When Al2Ga2S5Se in C2 (+0.75% biaxial strain in the (001) plane) is calculated with PBEsol (remark: doubtful), the effective mass of electrons is 0.12 m_0.